When rhombohedral YAlO3 (space group R32, no. 155) is calculated with optB88-vdW, the cell volume V (hexagonal axes) is 350.4 Å³ and the number of formula units Z is 6.